At the r2SCAN and r2SCAN+rVV10 level, La2BaS4 (I-42d) (remark: signs depend on the cell's orientation) shows an ions' part of the Pockels coefficient (r41) of -0.66 pm/V and an ions' part of the Pockels coefficient (r63) of 0.44 pm/V.
According to r2SCAN and r2SCAN+rVV10, In2Te2Se (Cc) (remark: signs depend on the cell's orientation) has an ions' part of the Pockels coefficient (r33) of -7.30 pm/V, an ions' part of the Pockels coefficient (r23) of 3.53 pm/V, an ions' part of the Pockels coefficient (r21) of -0.83 pm/V, an ions' part of the Pockels coefficient (r62) of -0.63 pm/V, an ions' part of the Pockels coefficient (r13) of 2.13 pm/V and an ions' part of the Pockels coefficient (r11) of -0.37 pm/V.
According to r2SCAN and r2SCAN+rVV10, ZrMgBa2S5 (Cmc2_1) (remark: signs depend on the cell's orientation) has an ions' part of the Pockels coefficient (r51) of 1.64 pm/V, an ions' part of the Pockels coefficient (r13) of 0.88 pm/V, an ions' part of the Pockels coefficient (r33) of 0.69 pm/V, an ions' part of the Pockels coefficient (r23) of 0.50 pm/V and an ions' part of the Pockels coefficient (r42) of 0.47 pm/V.
According to r2SCAN, huntite-type TbAl3B4O12 (remark: signs depend on the cell's orientation) has an ions' part of the Pockels coefficient (r11) of -0.68 pm/V and an ions' part of the Pockels coefficient (r41) of -0.12 pm/V.
At the r2SCAN level, Sn2Ru3Ta2 (R3m) (remark: signs depend on the cell's orientation) shows an ions' part of the Pockels coefficient (r33) of -0.68 pm/V, an ions' part of the Pockels coefficient (r51) of 0.68 pm/V, an ions' part of the Pockels coefficient (r13) of 0.10 pm/V and an ions' part of the Pockels coefficient (r22) of 0.24 pm/V.
At the r2SCAN and r2SCAN+rVV10 level, tetragonal CdAg2I4 (I-42m) (remark: signs depend on the cell's orientation) shows an ions' part of the Pockels coefficient (r41) of 3.39 pm/V and an ions' part of the Pockels coefficient (r63) of 3.04 pm/V.
At the r2SCAN and r2SCAN+rVV10 level, LiC5H3O2N4·2H2O (P1) (remark: signs depend on the cell's orientation) shows an ions' part of the Pockels coefficient (r11) of -1.04 pm/V, an ions' part of the Pockels coefficient (r43) of -0.70 pm/V, an ions' part of the Pockels coefficient (r22) of 0.84 pm/V, an ions' part of the Pockels coefficient (r62) of -0.31 pm/V, an ions' part of the Pockels coefficient (r41) of 0.31 pm/V and an ions' part of the Pockels coefficient (r32) of -0.23 pm/V.
According to r2SCAN, CuAgLa2O2Te2 (P-4m2) (remark: signs depend on the cell's orientation) has an ions' part of the Pockels coefficient (r13) of 1.55 pm/V and an ions' part of the Pockels coefficient (r51) of -1.05 pm/V.
At the r2SCAN level, BaB4S7 (Pmn21) (remark: signs depend on the cell's orientation) shows an ions' part of the Pockels coefficient (r33) of -0.44 pm/V, an ions' part of the Pockels coefficient (r51) of -0.19 pm/V, an ions' part of the Pockels coefficient (r13) of 0.27 pm/V, an ions' part of the Pockels coefficient (r23) of -0.11 pm/V and an ions' part of the Pockels coefficient (r42) of 0.03 pm/V.
At the r2SCAN level, Y7LuO12 (I2_12_12_1) (remark: signs depend on the cell's orientation) shows an ions' part of the Pockels coefficient (r52) of -0.11 pm/V, an ions' part of the Pockels coefficient (r63) of -0.05 pm/V and an ions' part of the Pockels coefficient (r41) of -0.03 pm/V.
At the r2SCAN level, AuLa3GeS7 (P6_3) (remark: signs depend on the cell's orientation) shows an ions' part of the Pockels coefficient (r33) of -0.82 pm/V, an ions' part of the Pockels coefficient (r51) of -0.08 pm/V, an ions' part of the Pockels coefficient (r13) of 0.14 pm/V and an ions' part of the Pockels coefficient (r41) of 0.23 pm/V.
According to r2SCAN, Ti2CaBaN4 (P4mm) (remark: signs depend on the cell's orientation) has an ions' part of the Pockels coefficient (r51) of -0.21 pm/V, an ions' part of the Pockels coefficient (r13) of 0.02 pm/V and an ions' part of the Pockels coefficient (r33) of 1.96 pm/V.